DFT results

SrAg2Se2 in I4/mmm was studied in r2SCAN shifted to the HSE06 gap, where its refractive index at 589 nm (E ⊥ c) equals 2.91 and its refractive index n_c at 589 nm equals 3.85.

Ba5InSe6 in C2/m was studied in r2SCAN+rVV10 shifted to the HSE06 gap, where its n(589 nm) at 24° from the a axis equals 2.45, its refractive index n along [010] at λ = 589 nm equals 2.62 and its 589 nm refractive index for polarization 44° off the c-axis equals 2.63.

PbCo3(P2O7)2 in P21/c was studied in r2SCAN+U shifted to the HSE06 gap, where its refractive index n along [010] at λ = 589 nm equals 1.78, its n(589 nm) at 38° from the a axis equals 1.78 and its 589 nm refractive index for polarization 16° off the c-axis equals 1.81.

Within r2SCAN+U+rVV10 shifted to the HSE06 gap, TlMgMnBr5 in C2/c is found to have a 589 nm refractive index for polarization 34° off the c-axis of 1.93, a refractive index n along [010] at λ = 589 nm of 1.98 and a n(589 nm) at 55° from the a axis of 1.99.

Within r2SCAN+rVV10 shifted to the HSE06 gap, Na2La2PaSe6 in C2/m is found to have a refractive index along c* at a wavelength of 589 nm of 2.29, a refractive index n along [010] at λ = 589 nm of 2.65 and a n (E ∥ a, λ = 589 nm) of 2.67.

PbGe3S4 in Pm was studied in r2SCAN+rVV10 shifted to the HSE06 gap, where its n(589 nm) at 14° from the a axis equals 3.80, its refractive index n along [010] at λ = 589 nm equals 4.07 and its 589 nm refractive index for polarization 14° off the c-axis equals 4.21.

CsRb2Hg2Br7 in I4/mmm was studied in r2SCAN+rVV10 shifted to the HSE06 gap, where its refractive index at 589 nm (E ⊥ c) equals 2.28 and its refractive index n_c at 589 nm equals 2.39.

Within r2SCAN+U shifted to the HSE06 gap, K2Fe2O(AsO4)2 in Pnma is found to have a n (E ∥ a, λ = 589 nm) of 1.87, a refractive index n along [010] at λ = 589 nm of 1.85 and a refractive index n_c at 589 nm of 1.80.